Computed values

* amorphous 89SiO<sub>2</sub>-11ZrO<sub>2</sub> (mol%): r²SCAN+rVV10 (remark: a learned potential made the glass; the cells have voids) harmonic lattice specific heat C<sub>V</sub> at 100 K 0.248 J g⁻¹ K⁻¹, harmonic lattice specific heat C<sub>V</sub> at 150 K 0.386 J g⁻¹ K⁻¹, harmonic lattice specific heat C<sub>V</sub> at 200 K 0.500 J g⁻¹ K⁻¹, harmonic lattice specific heat C<sub>V</sub> at 250 K 0.597 J g⁻¹ K⁻¹, harmonic lattice specific heat C<sub>V</sub> at 300 K 0.677 J g⁻¹ K⁻¹, harmonic lattice specific heat C<sub>V</sub> at 400 K 0.800 J g⁻¹ K⁻¹
* amorphous Ge25Se70S5: r²SCAN+rVV10 (remark: a learned potential made the glass) harmonic lattice specific heat C<sub>V</sub> at 500 K 0.324 J g⁻¹ K⁻¹, harmonic lattice specific heat C<sub>V</sub> at 600 K 0.327 J g⁻¹ K⁻¹
* amorphous Hf<sub>0.44</sub>Al<sub>0.29</sub>Si<sub>0.17</sub>Zr<sub>0.1</sub>O<sub>1.372</sub>N<sub>0.322</sub>: r²SCAN+rVV10 (remark: a learned potential made the glass) harmonic lattice specific heat C<sub>V</sub> at 100 K 0.138 J g⁻¹ K⁻¹, harmonic lattice specific heat C<sub>V</sub> at 150 K 0.215 J g⁻¹ K⁻¹, harmonic lattice specific heat C<sub>V</sub> at 200 K 0.279 J g⁻¹ K⁻¹, harmonic lattice specific heat C<sub>V</sub> at 250 K 0.329 J g⁻¹ K⁻¹, harmonic lattice specific heat C<sub>V</sub> at 300 K 0.368 J g⁻¹ K⁻¹, harmonic lattice specific heat C<sub>V</sub> at 400 K 0.421 J g⁻¹ K⁻¹
* amorphous Bi58W18Nb12Ta12 oxide: r²SCAN+rVV10 (remark: a learned potential made the glass) harmonic lattice specific heat C<sub>V</sub> at 500 K 0.309 J g⁻¹ K⁻¹, harmonic lattice specific heat C<sub>V</sub> at 600 K 0.318 J g⁻¹ K⁻¹
* amorphous Si<sub>0.73</sub>Ba<sub>0.21</sub>Y<sub>0.06</sub>O<sub>0.542</sub>N<sub>0.812</sub>: r²SCAN+rVV10 (remark: a learned potential made the glass) harmonic lattice specific heat C<sub>V</sub> at 100 K 0.184 J g⁻¹ K⁻¹, harmonic lattice specific heat C<sub>V</sub> at 150 K 0.281 J g⁻¹ K⁻¹, harmonic lattice specific heat C<sub>V</sub> at 200 K 0.365 J g⁻¹ K⁻¹, harmonic lattice specific heat C<sub>V</sub> at 250 K 0.435 J g⁻¹ K⁻¹, harmonic lattice specific heat C<sub>V</sub> at 300 K 0.494 J g⁻¹ K⁻¹, harmonic lattice specific heat C<sub>V</sub> at 400 K 0.580 J g⁻¹ K⁻¹
* amorphous 77.8SnO<sub>2</sub>-11.1In<sub>2</sub>O<sub>3</sub>-11.1ZnO (mol%): r²SCAN+rVV10 (remark: a learned potential made the glass) harmonic lattice specific heat C<sub>V</sub> at 100 K 0.162 J g⁻¹ K⁻¹, harmonic lattice specific heat C<sub>V</sub> at 150 K 0.239 J g⁻¹ K⁻¹, harmonic lattice specific heat C<sub>V</sub> at 200 K 0.299 J g⁻¹ K⁻¹, harmonic lattice specific heat C<sub>V</sub> at 250 K 0.344 J g⁻¹ K⁻¹, harmonic lattice specific heat C<sub>V</sub> at 300 K 0.377 J g⁻¹ K⁻¹, harmonic lattice specific heat C<sub>V</sub> at 400 K 0.419 J g⁻¹ K⁻¹
* amorphous Co<sub>35</sub>Fe<sub>27</sub>B<sub>24</sub>Si<sub>14</sub>: r²SCAN (remark: a learned potential made the glass) harmonic lattice specific heat C<sub>V</sub> at 100 K 0.228 J g⁻¹ K⁻¹, harmonic lattice specific heat C<sub>V</sub> at 150 K 0.338 J g⁻¹ K⁻¹, harmonic lattice specific heat C<sub>V</sub> at 200 K 0.410 J g⁻¹ K⁻¹, harmonic lattice specific heat C<sub>V</sub> at 250 K 0.458 J g⁻¹ K⁻¹, harmonic lattice specific heat C<sub>V</sub> at 300 K 0.490 J g⁻¹ K⁻¹, harmonic lattice specific heat C<sub>V</sub> at 400 K 0.529 J g⁻¹ K⁻¹
* amorphous Si<sub>89</sub>N<sub>11</sub> (2.512 g/cm3): r²SCAN+rVV10 (remark: a learned potential made the glass) harmonic lattice specific heat C<sub>V</sub> at 100 K 0.279 J g⁻¹ K⁻¹, harmonic lattice specific heat C<sub>V</sub> at 150 K 0.442 J g⁻¹ K⁻¹, harmonic lattice specific heat C<sub>V</sub> at 200 K 0.567 J g⁻¹ K⁻¹, harmonic lattice specific heat C<sub>V</sub> at 250 K 0.656 J g⁻¹ K⁻¹, harmonic lattice specific heat C<sub>V</sub> at 300 K 0.719 J g⁻¹ K⁻¹, harmonic lattice specific heat C<sub>V</sub> at 400 K 0.798 J g⁻¹ K⁻¹
* amorphous 78.5HfO<sub>2</sub>-10.5Y<sub>2</sub>O<sub>3</sub>-11SiO<sub>2</sub> (mol%): r²SCAN+rVV10 (remark: a learned potential made the glass) harmonic lattice specific heat C<sub>V</sub> at 100 K 0.128 J g⁻¹ K⁻¹, harmonic lattice specific heat C<sub>V</sub> at 150 K 0.191 J g⁻¹ K⁻¹, harmonic lattice specific heat C<sub>V</sub> at 200 K 0.241 J g⁻¹ K⁻¹, harmonic lattice specific heat C<sub>V</sub> at 250 K 0.278 J g⁻¹ K⁻¹, harmonic lattice specific heat C<sub>V</sub> at 300 K 0.306 J g⁻¹ K⁻¹, harmonic lattice specific heat C<sub>V</sub> at 400 K 0.342 J g⁻¹ K⁻¹
* amorphous Ge32Se68: r²SCAN+rVV10 (remark: a learned potential made the glass) harmonic lattice specific heat C<sub>V</sub> at 100 K 0.215 J g⁻¹ K⁻¹, harmonic lattice specific heat C<sub>V</sub> at 150 K 0.261 J g⁻¹ K⁻¹, harmonic lattice specific heat C<sub>V</sub> at 200 K 0.284 J g⁻¹ K⁻¹, harmonic lattice specific heat C<sub>V</sub> at 250 K 0.297 J g⁻¹ K⁻¹, harmonic lattice specific heat C<sub>V</sub> at 300 K 0.305 J g⁻¹ K⁻¹, harmonic lattice specific heat C<sub>V</sub> at 400 K 0.313 J g⁻¹ K⁻¹
* amorphous 32.6Ga<sub>2</sub>O<sub>3</sub>-39.4SnO<sub>2</sub>-18.9In<sub>2</sub>O<sub>3</sub>-9.1WO<sub>3</sub> (mol%): r²SCAN+rVV10 (remark: a learned potential made the glass) harmonic lattice specific heat C<sub>V</sub> at 500 K 0.470 J g⁻¹ K⁻¹, harmonic lattice specific heat C<sub>V</sub> at 600 K 0.487 J g⁻¹ K⁻¹
* amorphous Fe<sub>57</sub>B<sub>25</sub>Nb<sub>18</sub>: r²SCAN (remark: a learned potential made the glass) harmonic lattice specific heat C<sub>V</sub> at 100 K 0.210 J g⁻¹ K⁻¹, harmonic lattice specific heat C<sub>V</sub> at 150 K 0.298 J g⁻¹ K⁻¹, harmonic lattice specific heat C<sub>V</sub> at 200 K 0.352 J g⁻¹ K⁻¹, harmonic lattice specific heat C<sub>V</sub> at 250 K 0.387 J g⁻¹ K⁻¹, harmonic lattice specific heat C<sub>V</sub> at 300 K 0.411 J g⁻¹ K⁻¹, harmonic lattice specific heat C<sub>V</sub> at 400 K 0.438 J g⁻¹ K⁻¹
* amorphous Ni<sub>63</sub>W<sub>20</sub>B<sub>17</sub>: r²SCAN (remark: a learned potential made the glass) harmonic lattice specific heat C<sub>V</sub> at 500 K 0.313 J g⁻¹ K⁻¹, harmonic lattice specific heat C<sub>V</sub> at 600 K 0.318 J g⁻¹ K⁻¹
* amorphous 68.4SnO<sub>2</sub>-26.3ZnO-5.3Ga<sub>2</sub>O<sub>3</sub> (mol%): r²SCAN+rVV10 (remark: a learned potential made the glass) harmonic lattice specific heat C<sub>V</sub> at 500 K 0.472 J g⁻¹ K⁻¹, harmonic lattice specific heat C<sub>V</sub> at 600 K 0.487 J g⁻¹ K⁻¹
* amorphous As<sub>45</sub>In<sub>15</sub>Se<sub>40</sub>: r²SCAN+rVV10 (remark: a learned potential made the glass) harmonic lattice specific heat C<sub>V</sub> at 100 K 0.213 J g⁻¹ K⁻¹, harmonic lattice specific heat C<sub>V</sub> at 150 K 0.254 J g⁻¹ K⁻¹, harmonic lattice specific heat C<sub>V</sub> at 200 K 0.273 J g⁻¹ K⁻¹, harmonic lattice specific heat C<sub>V</sub> at 250 K 0.283 J g⁻¹ K⁻¹, harmonic lattice specific heat C<sub>V</sub> at 300 K 0.288 J g⁻¹ K⁻¹, harmonic lattice specific heat C<sub>V</sub> at 400 K 0.294 J g⁻¹ K⁻¹
* amorphous Nb34Zr30Y20Sc16 oxide: r²SCAN+rVV10 (remark: a learned potential made the glass) harmonic lattice specific heat C<sub>V</sub> at 100 K 0.192 J g⁻¹ K⁻¹, harmonic lattice specific heat C<sub>V</sub> at 150 K 0.299 J g⁻¹ K⁻¹, harmonic lattice specific heat C<sub>V</sub> at 200 K 0.382 J g⁻¹ K⁻¹, harmonic lattice specific heat C<sub>V</sub> at 250 K 0.443 J g⁻¹ K⁻¹, harmonic lattice specific heat C<sub>V</sub> at 300 K 0.487 J g⁻¹ K⁻¹, harmonic lattice specific heat C<sub>V</sub> at 400 K 0.543 J g⁻¹ K⁻¹
* amorphous 69.2HfO<sub>2</sub>-20.9TiO<sub>2</sub>-9.9Al<sub>2</sub>O<sub>3</sub> (mol%): r²SCAN+rVV10 (remark: a learned potential made the glass) harmonic lattice specific heat C<sub>V</sub> at 100 K 0.131 J g⁻¹ K⁻¹, harmonic lattice specific heat C<sub>V</sub> at 150 K 0.202 J g⁻¹ K⁻¹, harmonic lattice specific heat C<sub>V</sub> at 200 K 0.261 J g⁻¹ K⁻¹, harmonic lattice specific heat C<sub>V</sub> at 250 K 0.305 J g⁻¹ K⁻¹, harmonic lattice specific heat C<sub>V</sub> at 300 K 0.338 J g⁻¹ K⁻¹, harmonic lattice specific heat C<sub>V</sub> at 400 K 0.382 J g⁻¹ K⁻¹
* amorphous 62Al<sub>2</sub>O<sub>3</sub>-38Lu<sub>2</sub>O<sub>3</sub> (mol%): r²SCAN+rVV10 (remark: a learned potential made the glass) harmonic lattice specific heat C<sub>V</sub> at 100 K 0.155 J g⁻¹ K⁻¹, harmonic lattice specific heat C<sub>V</sub> at 150 K 0.239 J g⁻¹ K⁻¹, harmonic lattice specific heat C<sub>V</sub> at 200 K 0.310 J g⁻¹ K⁻¹, harmonic lattice specific heat C<sub>V</sub> at 250 K 0.366 J g⁻¹ K⁻¹, harmonic lattice specific heat C<sub>V</sub> at 300 K 0.409 J g⁻¹ K⁻¹, harmonic lattice specific heat C<sub>V</sub> at 400 K 0.468 J g⁻¹ K⁻¹
* amorphous Sb47Se53: r²SCAN+rVV10 (remark: a learned potential made the glass) harmonic lattice specific heat C<sub>V</sub> at 100 K 0.196 J g⁻¹ K⁻¹, harmonic lattice specific heat C<sub>V</sub> at 150 K 0.223 J g⁻¹ K⁻¹, harmonic lattice specific heat C<sub>V</sub> at 200 K 0.235 J g⁻¹ K⁻¹, harmonic lattice specific heat C<sub>V</sub> at 250 K 0.240 J g⁻¹ K⁻¹, harmonic lattice specific heat C<sub>V</sub> at 300 K 0.244 J g⁻¹ K⁻¹, harmonic lattice specific heat C<sub>V</sub> at 400 K 0.247 J g⁻¹ K⁻¹
* amorphous 47.4HfO<sub>2</sub>-37ZrO<sub>2</sub>-15.6Al<sub>2</sub>O<sub>3</sub> (mol%): r²SCAN+rVV10 (remark: a learned potential made the glass) harmonic lattice specific heat C<sub>V</sub> at 100 K 0.140 J g⁻¹ K⁻¹, harmonic lattice specific heat C<sub>V</sub> at 150 K 0.221 J g⁻¹ K⁻¹, harmonic lattice specific heat C<sub>V</sub> at 200 K 0.287 J g⁻¹ K⁻¹, harmonic lattice specific heat C<sub>V</sub> at 250 K 0.338 J g⁻¹ K⁻¹, harmonic lattice specific heat C<sub>V</sub> at 300 K 0.375 J g⁻¹ K⁻¹, harmonic lattice specific heat C<sub>V</sub> at 400 K 0.424 J g⁻¹ K⁻¹